When Cs$_2$KMnH$_6$ (cesium potassium manganese hydride) (I4/mmm, No. 139) is calculated with r²SCAN, the calculated band gap is 0.00 eV.

When Y$_6$Si$_2$Te$_3$S (C2/m, No. 12) is calculated with HSE06, the calculated band gap is 0.00 eV.

When Rh$_4$Sb$_3$As (Pm, No. 6) is calculated with r²SCAN, the calculated band gap is 0.00 eV.

We ran LDA+SOC on thorium chloride (I4$_1$/amd, No. 141) and found that its calculated band gap is 3.40 eV.